Computed values

Within r2SCAN, orthorhombic Ru6Ga5Ge in Cmmm is found to have a reflectance (λ = 450 nm) of 46 %, a reflectance (λ = 550 nm) of 36 %, a reflectance (λ = 633 nm) of 24 % and a reflectance (λ = 650 nm) of 24 %.
Within HSE06 with spin–orbit coupling, electrons in CuInHfS4 in Imma is found to have a S (300 K, doping 1e+18 cm⁻³) of -375 μV K⁻¹, a S (300 K, doping 1e+19 cm⁻³) of -188 μV K⁻¹, a S (300 K, doping 1e+20 cm⁻³) of -62 μV K⁻¹ and a S (300 K, doping 1e+21 cm⁻³) of -26 μV K⁻¹.
Within r2SCAN, rhombohedral PdVS2 in R3m is found to have a Fermi-level DOS projected onto Pd 4d orbitals (per eV per Pd atom) of 0.61, a Fermi-level DOS projected onto V 3d orbitals (per eV per V atom) of 0.90 and a Fermi-level DOS projected onto S 3p orbitals (per eV per S atom) of 0.17.
S substituting for O in Cs2OsO2F4 in I4/mmm (1 in 8) was studied in HSE06, where its theoretical largest gap near EF equals 2.533 eV and its theoretical energy gap between occupied and unoccupied states equals 2.533 eV.
orthorhombic Co2Ni in Cmcm was studied in r2SCAN, where its ħω_p (intraband, unscreened) equals 6.45 eV, its Q_LSP (−ε′/ε″) at 633 nm equals 0.36, its solar absorptance of an opaque sample equals 30 %, its luminous transmittance of a 10 nm thick film equals 13 %, its hyperbolic bandwidth equals 0.00 eV and its absorptive part ε2 of the interband dielectric function averaged from 800 to 2500 nm equals 36.
Within rVV10, a neutral H interstitial in ZrNbTe4 in P-3m1 (24-atom cell, from the pure elements) is found to have a formation enthalpy of 0.13 eV.
monoclinic Zr3Pd4Bi4 in Pm was studied in r2SCAN, where its Fermi-level density of states equals 0.30 per eV per atom.
The (010) surface of Cs2PdBi2 in Cmcm (ending in Cs over Cs and 2 Bi, from the bulk band edges) was studied in r²SCAN+rVV10, where its surface ionization energy equals 2.55 eV.
monoclinic Cu2CoF6 in C2/m was studied in r²SCAN+U, where its average Bader charge of Cu equals 1.45 e, its average Bader charge of Co equals 1.58 e and its average Bader charge of F equals -0.74 e.
the Nb(110)/Al-terminated 312 MAX-type Ti3AlC2(0001) interface was studied in r²SCAN+rVV10, where its work of separation W_sep equals 3.89 J/m2, its work of adhesion (limited to the metal's work of cohesion) equals 3.89 J/m2, its Young's contact angle equals 55.2 degrees and its interfacial separation equals 2.27 Å.
cubic samarium(III) oxide was studied in r2SCAN, where its Sm RMS displacement per axis at 0 K equals 0.030 Å and its O RMS displacement per axis at 0 K equals 0.055 Å.
orthorhombic PbZn3SSe3 in Pmm2 was studied in LDA, where its ΔHf equals -0.55 eV/atom.
Cr_Mg in orthorhombic magnesium tellurite molybdate in P21212 (in the growth that favours it most) was studied in r²SCAN+rVV10 with HSE06 band edges (remark: further charges may be stable), where its formation energy for EF in the middle of the band gap equals 0.06 eV.
monoclinic Ba2CaLaSe4 in P2/m was studied in r²SCAN+rVV10, where its ε″ (interband, 3 eV) equals 0.21 and its ε″ (interband, 5 eV) equals 6.0.
Within LDA, orthorhombic TiNbGe4 in F222 is found to have a ΔHf of -0.49 eV/atom.
Within r2SCAN, rhombohedral Pt3AuB in R-3m is found to have a density of states at the Fermi level with spin-orbit coupling of 0.34 per eV per atom.
monoclinic GaSAt in P21/c was studied in r²SCAN+rVV10, where its S NQCC (absolute value) equals 14.7 MHz, its highest nuclear quadrupole resonance frequency of sulfur equals 7.46 MHz, its Vzz at the At nucleus equals 157 ×10²¹ V/m² and its EFG asymmetry parameter η at the At site equals 0.12.
Within HSE06, orthorhombic BaAu2SbSe4 in I222 is found to have a highest Se on-site moment magnitude within atom-centered spheres of 0.12 Bohr magnetons.
Within r²SCAN with spin–orbit coupling, orthorhombic Ba3AlP3 in Pnma is found to have a spin-orbit-induced spin splitting in the valence band of 0.00 meV, a spin-splitting parameter α of the valence band of 0.00 eV Å, a spin splitting of the conduction band of 0.00 meV and a SOC-induced spin-splitting parameter α (conduction band) of 0.00 eV Å.
Within r2SCAN, neutral V_N in orthorhombic Zr3ZnN in Cmcm (N-rich) is found to have a formation enthalpy of 4.97 eV.
Within PBEsol, rhombohedral Zr4Ir2Co in R-3m (-2% biaxial strain in the (0001) plane) is found to have a cell parameter a of 4.444 Å, a cell parameter along the c axis of 22.78 Å, a density of 10.34 g/cm3, an average nearest-neighbor distance of 2.734 Å, a distance from iridium to the closest atom in its first coordination shell of 2.718 Å and a d_max from Ir to its first coordination shell of 2.845 Å.
Within PBEsol, monoclinic LiC2O2 in C2/m (+2% biaxial strain in the (010) plane, other dimensions held) is found to have a lowest ω_opt(Γ) (< 0 if imaginary) of 91.40 1/cm.
Within r²SCAN+rVV10 shifted to the HSE06 gap, tetragonal KMg4Bi3 in P4/mmm is found to have a RI (long-wavelength limit) of 3.30, an electronic part of the relative permittivity (εel) of 10.9, a n(589 nm) of 4.33, an optical birefringence (λ → ∞) of 0.191, a Δn at 589 nm of 0.610 and a threshold energy for direct absorption of 1 per micrometer of 1.22 eV.
tetragonal manganese diantimonide in I4/mcm was studied in phonons alone in PBEsol, with the spins held in order, at 300 K (remark: relaxed again to a c axis 7% shorter than its try's), where its phonon-limited electron mean free path at 300 K equals 3.3 nm and its phonon-limited electrical resistivity at 300 K equals 77.00 uOhm cm.
monoclinic Pt2CrTiO6 in Pm was studied in r²SCAN+U, where its net magnetic moment μ equals 0.00 μB per atom.
Ca_i in monoclinic monocalcium dialuminate in C2/c (in the growth that favours it most) was studied in r²SCAN with HSE06 band edges (remark: further charges may be stable), where its formation energy for EF in the middle of the band gap equals -0.89 eV.
trigonal HfVTe4 in P-3m1 (2 + 2 superlattice) was studied in r²SCAN+D3(BJ), where its net magnetic moment μ equals 0.22 μB per atom.
Within MACE-MPA-0 (machine-learned potential), orthorhombic Rb3NbO4 in Imm2 is found to have a volume of 25.1 Å^3/atom.
Within r2SCAN, the interface between Y2C and ZnO(000-1) is found to have an interface energy E_int of -8.41 J/m2.
monoclinic caustic potash in P21/c was studied in r2SCAN, where its ΔE_hull equals 0.0 meV atom⁻¹, its E_coh equals 3.45 eV/atom and its density equals 2.29 g/cm3. Measurements on KOH (P21/m) find a cohesive energy of 980.82 kJ/mol, or 3.3885 eV per atom (enthalpy of atomisation at 298 K). Measurements on KOH (α, P21/m) find a density of 2.12 g/cm³ (298 K).
TaNbW2 in F-43m was studied in r2SCAN, where its bare plasma frequency ωpl equals 7.89 eV, its root-mean-square Fermi velocity equals 7.31 ×10⁵ m/s and its ρλ equals 6.50 ×10⁻¹⁶ Ω m².
Within vdW-DF2, PrPt2 in Fd-3m is found to have a ΔHf of -1.06 eV/atom.